r2SCAN shifted to the HSE06 gap predicts that calcium indium nitride (Ca3In2N4) (space group C2/c) has a calculated onset above band gap of 0.08 eV, an onset of direct absorption at 10 per μm of 3.06 eV, a direct absorption at 589 nm of 1.7 per μm and an efficiency of an ideal solar cell 0.5 μm thick by direct absorption of 22.2 %.

r2SCAN+rVV10 shifted to the HSE06 gap gives K2GaI5 (space group I4mm) a refractive index at long wavelengths of 2.02, an electronic permittivity of 4.09, a refractive index at 589 nm of 2.23, a birefringence at long wavelengths of 0.181, a birefringence at 589 nm of 0.337 and an onset of direct absorption at 1 per μm of 2.31 eV.

HSE06 hybrid DFT predicts that Mg2La2Ag3AuIn2 (space group C2) (remark: doubtful) has a density of states within about 0.2 eV of the Fermi level of 0.496 states/eV per atom.

r2SCAN+U predicts that terbium nickel manganese oxide (Tb2NiMnO6) (space group P21/c) has a net moment without 4f moments of 5 μB per formula unit and a magnetisation without 4f moments of 0.53 T.

r2SCAN+rVV10 gives rubidium iron selenide (RbFeSe2) (space group C2/c) (at 300 K) a lattice thermal conductivity within one 100 nm grain (a) of 0.83 W/(m K), a lattice thermal conductivity within one 100 nm grain (b) of 0.48 W/(m K) and a lattice thermal conductivity within one 100 nm grain (c) of 2.3 W/(m K).

r2SCAN meta-GGA gives YPt2Sn (space group Fm-3m) a density of states within about 0.2 eV of the Fermi level of 0.466 states/eV per atom, a mean Fermi velocity of 7.728 10⁵ m/s, a Drude plasma energy (mean over directions) of 6.255 eV and a resistivity times mean free path, ρλ (mean over directions) of 10.39 10⁻¹⁶ Ω m².

rev-vdW-DF2 predicts that SF4 (space group Fdd2) has a net magnetic moment of 0.00 μB/atom.

r2SCAN with HSE06 band edges predicts that Te at the Sb position in hafnium zirconium platinum antimonide (Hf2ZrPt4Sb4) (space group I-42m) (site 4c at 0 0.5 0) (remark: further charges may be stable) has a transition level above valence band (+1/0) of 1.44 eV and a transition level below conduction band (+1/0) of 0.03 eV.

HSE06 hybrid DFT predicts that K2Mg4SiAs2 (space group I4/mmm) has a calculated least direct gap of 1.50 eV.

r2SCAN meta-GGA predicts that the Ni-Cu-Al compound Ni9CuAl2 (space group P4/mmm) has an absorption of a small sphere in water (400 to 700 nm) of 17 μm²/μm³ and an absorption of a small sphere in water (700 to 1350 nm) of 3.6 μm²/μm³.

r2SCAN meta-GGA predicts that Ag2HgCl2F2 (space group C2/m) has a nearest neighbours (Hg–F) of 2.20 Å, a nearest neighbours (Ag–F) of 2.37 Å and a nearest neighbours (Ag–Cl) of 2.72 Å.

r2SCAN+rVV10 gives Co(CH4N2S)2(SCN)2 (space group P-1) an elastic constant (C24) of 2.9 GPa, an elastic constant (C25) of -0.2 GPa, an elastic constant (C26) of -6.4 GPa, an elastic constant (C34) of 2.6 GPa, an elastic constant (C35) of -3.6 GPa and an elastic constant (C36) of -10.0 GPa.